DFT results

compound & space group & functional & result \\
\hline
SrBi$_2$S$_6$ & No. 162 & GGA-PBEsol & cell volume V (Z = 1) 245.2 Å³ \\
titanite-type CaSi$_2$O$_5$ & No. 15 & r²SCAN & unit cell volume 322.4 Å³; number of formula units Z 4 \\
Ba$_4$Y$_4$SbAs$_3$ & No. 38 & r²SCAN & unit-cell volume 782.1 Å³; number of formula units Z 2; volume per atom 32.59 Å³ \\
MnV$_2$O$_5$ & No. 63 & GGA-PBE & conventional cell volume (32 atoms) 425.6 Å³ \\
TiW2O6 & P21/c & r2SCAN+U & unit cell volume 812.2 Å³; number of formula units Z 8 \\
zinc-blende SiSn & - & PET-MAD-S 1.6 (machine-learned potential) & cell volume V 219.2 Å³; number of formula units Z 4 \\
HfSiO & No. 129 & MACE-MPA-0 (machine-learned potential) & unit cell volume (6 atoms) 77.45 Å³; volume per atom 12.91 Å³ \\
BaMgBiSb & No. 139 & r2SCAN+rVV10 & unit-cell volume (16 atoms) 529.4 Å³ \\
TiBi$_2$FeO$_6$ & No. 148 & PET-OMat-S (machine-learned potential) & unit cell volume (hexagonal axes) 391.0 Å³; number of atoms in the cell 30 \\
Ba2NCl & R-3m & HSEsol & cell volume (hexagonal axes, 12 atoms) 320.9 Å³; volume per atom 26.74 Å³ \\
CsCl-type RhAl & - & WC & cell volume 26.61 Å³; number of atoms in the cell 2 \\
SrAl12 & I4/mmm & r²SCAN & unit cell volume (Z = 2) 468.3 Å³ \\